monoclinic Fe7Ge3 (No. 12) by r²SCAN → (ρλ)_max (worst transport axis) 13.5 ×10⁻¹⁶ Ω m², degree of spin polarization of the current 63 %
orthorhombic La4PtCu2Pd (No. 25) by OFR2 (remark: doubtful: it includes the strain energy of another functional's geometry) → formation energy per atom -0.59 eV per atom
orthorhombic Rb2VBr6 (No. 71) by r2SCAN+U+rVV10 → vanadium site moment 1.08 Bohr magnetons
orthorhombic NaLaGa4S8 (No. 70), F atom occupying a S lattice site, Wyckoff position 32h (0.0, 0.34, 0.5), at the chemical potential limit most favourable to the defect by r2SCAN with HSE06 band edges → formation energy in the +1 charge state with the Fermi level at the valence band maximum -0.44 eV, formation energy in the -1 charge state with the Fermi level at the valence band maximum 4.23 eV
hexagonal Ti6SeO5 (No. 189) by PBEsol+DMFT → largest local d moment surviving at long times in the paramagnet 0.084 Bohr magnetons, largest instantaneous d-shell magnetic moment 1.486 Bohr magnetons
rhombohedral K4CeY3S8 (No. 166) by r2SCAN+rVV10 → opposite-spin valence band edge below the VBM 2.03 eV, absolute difference between majority- and minority-spin CBM energies 0.04 eV
hexagonal Nb4GaB2P (No. 187) by r²SCAN → average interband dielectric loss factor ε″ over the 800–2500 nm band 33
monoclinic Ag4ZnIn2(001) surface (No. 12), 14.6 Å thin film by r²SCAN → surface energy γ 0.61 J/m²
dhcp La (No. 194), La(3d) photoemission peak, reference: fcc lanthanum, in space group 225 by r²SCAN → initial-state BE shift 0.05 eV
Sr3Mg2Zn7 (R-3m) by r²SCAN → unscreened Drude plasma frequency ħω_p 4.64 eV, minimum Drude plasma frequency over polarization directions 3.99 eV, lowest plasmon energy ħω_pl 10.86 eV, quasi-static Q_LSPR (−ε_1/ε_2) at 633 nm 1.3, solar absorptance at zero transmittance 25 %, fraction of daylight transmitted by a 10-nm-thick film 35 %
rhombohedral Mn2AuC (No. 166) by r²SCAN → wavelength of the dip in reflectivity 420 nm, reflectivity at the dip 42 %
YScNi (C2/m) by r²SCAN → average Bader charge of Y 1.18 e, average Bader charge of Sc 0.86 e, average Bader charge of Ni -2.04 e
rhombohedral BiSbS3 (No. 160) by r2SCAN+rVV10 → net spin moment 0.00 μ_B/atom
trigonal Zn5Te4S (No. 156) by r2SCAN+rVV10 → calculated density 5.48 g/cm3, signed distance to the hull of all other phases (positive above) 53 meV atom⁻¹, cohesive energy E_c 2.72 eV per atom
tetragonal Y2Pd2Bi (No. 127) by r²SCAN → ε″ (interband, 0.5 eV) 35, ε″ (interband, 0.75 eV) 22, ε″ (interband, 1 eV) 25, ε″ (interband, 1.25 eV) 29, ε″ (interband, 1.5 eV) 24, ε″ (interband, 2 eV) 18
orthorhombic BaNiO2 (No. 63), +1.2% shear, axes [001] and [010] by TPSSh → calculated band gap 1.78 eV
monoclinic K3U2HfS6 (No. 12) by r²SCAN → average QTAIM atomic volume of K 20.8 Å^3, average QTAIM atomic volume of U 21.6 Å^3, average QTAIM atomic volume of Hf 13.6 Å^3, average QTAIM atomic volume of S 30.7 Å^3
C11H10O3 (P21) by r2SCAN+rVV10 with HSE06 band edges → n-type Fermi-level limit below the conduction band edge 0.61 eV
monoclinic CaMg2Mn2(CN2)5 (No. 12) by HSE → calculated band gap 3.85 eV
Cs4AuI2Cl (P2/m) by HSE → calculated band gap 3.94 eV
tetragonal BaLa2PtO5 (No. 127), 600 K by r²SCAN → a-axis phonon thermal conductivity κ_ph 1.5 W/mK, b-direction phonon thermal conductivity k_ph 1.5 W/mK, lattice thermal conductivity κ_l in the c direction 1.7 W/mK
rhombohedral SrMg2Zn2Sn2 (No. 166) by r²SCAN → DOS at E_F 0.18 per eV per atom
orthorhombic SrCdF4 (No. 36) by SevenNet-l3i5 (machine-learned potential) → V/N 16.8 Å³/atom
trigonal Zn4CoO5 (No. 156) by r2SCAN+U → V/N 11.8 Å³/atom